DFT results

compound; space group; method; B [GPa]
Pb2NdAl3O8; Pn-3m; DFT (r2SCAN); 107
Y2Ag3ScS6; C2/m; DFT (r2SCAN); 18.6
Zn3Al2Te6; R3; r²SCAN+rVV10; 38.8
Sr12InGa6; Im-3; DFT (r2SCAN); 18.3
La2ZrN2Te2; I4/mmm; DFT (r2SCAN); 44.0